LaYCo₂ (#26) by r²SCAN -> shortest Co–Co bond length 2.24 angstrom, NN Y–Co separation 2.84 angstrom, NN La–Co separation 3.04 angstrom